Crystal; Space group; Method; Result
ordered In0.75Al0.25P0.75Sb0.25; Aem2; DFT-PBEsol; "volume of the unit cell (32 atoms) 828.9 Å³; volume per atom 25.90 Å³"
CuFeH4; Cmmm; DFT-PBE; volume of the unit cell (12 atoms) 86.31 Å³
CsYRuH6; F-43m; revTPSS; volume of the unit cell (Z = 4) 451.9 Å³
PdPt5; C2/m; BLYP; "volume of the unit cell 199.2 Å³; number of atoms in the cell 12; volume per atom 16.60 Å³"